Computed values

Within phonons alone in r²SCAN, at 300 K, ScPtAl [Cmcm] is found to have an electron mean free path λ at 300 K (r2SCAN) of 7.2 nm.